According to rev-vdW-DF2, brucite (MgH2O2) has a unit cell volume of 40.10 Å³, a number of formula units Z of 1 and a volume per atom of 8.019 Å³. According to HSEsol, CaMg7Hg8Cd16Se32 (#111) has a unit cell volume (Z = 1) of 1783 Å³. At the AM05 level, CeSn3 (#221) shows a unit cell volume (4 atoms) of 99.60 Å³. According to r²SCAN+rVV10, C11H12F2N4O3 (P21) has a unit cell volume (64 atoms) of 572.8 Å³. According to r²SCAN+U, Na2Ni3(PO4)2(OH)2 (#12) has a unit cell volume of 387.6 Å³ and a number of atoms in the cell of 38. According to r²SCAN+rVV10, ZnAlS2Br (#156) has a unit cell volume (5 atoms) of 110.9 Å³ and a volume per atom of 22.17 Å³. At the vdW-DF-C09 level, RbLaS2 (#160) shows a unit cell volume (hexagonal axes) of 359.9 Å³ and a number of formula units Z of 3. At the MACE-MPA-0 (machine-learned potential) level, InCrF4 (P-43m) shows a unit cell volume (Z = 1) of 135.0 Å³. At the r2SCAN level, DyCu4In (#216) shows a unit cell volume (24 atoms) of 367.4 Å³. According to r2SCAN, Sn4PbSe5S (#12) has a unit cell volume (22 atoms) of 606.0 Å³ and a volume per atom of 27.54 Å³. According to r2SCAN, Hf2AsN (R3m) has a unit cell volume (hexagonal axes) of 183.2 Å³ and a number of formula units Z of 3. At the r2SCAN level, Rh3Zn4 (#148) shows a unit cell volume (hexagonal axes) of 561.5 Å³ and a number of formula units Z of 6. At the PBEsol level, ordered Al0.25In0.75N (#38) shows a unit cell volume (16 atoms) of 235.5 Å³ and a volume per atom of 14.72 Å³. According to PBEsol+D3, alpha-BeCl2 has a unit cell volume of 247.3 Å³, a number of formula units Z of 4 and a volume per atom of 20.61 Å³. According to r²SCAN+rVV10, YBiTe (#129) has a unit cell volume of 177.2 Å³ and a number of formula units Z of 2. According to PBEsol, PbNbO3 (#221) has a unit cell volume (Z = 1) of 65.89 Å³.